Formula  Symmetry  Case  Method  Result
ZrLu  P-6m2, #187  3 + 3 superlattice  PBE  average DOS within approximately ±0.4 eV of the Fermi level 1.288 states/eV per atom
HfZrTiN3  C2  -  PBE  average DOS within approximately ±0.4 eV of the Fermi level 0.379 states/eV per atom
NiCo6Fe2Si3  I4/mmm, #139  -  PBE  average DOS within approximately ±0.4 eV of the Fermi level 0.827 states/eV per atom; spin polarization near the Fermi level -44.17 %; largest local magnetic moment (spin contribution) 2.732 Bohr magnetons
rock-salt NbC  Fm-3m, #225  -  LAK  average DOS within approximately ±0.4 eV of the Fermi level 0.350 states/eV per atom